{"compound": "beta-ruthenium tetraphosphide", "space_group": "P-1, #2", "method": "HSE06 with spin–orbit coupling", "undoped conductivity over relaxation time (900 K) [×10¹⁸ per Ω m s]": 8.3e-05}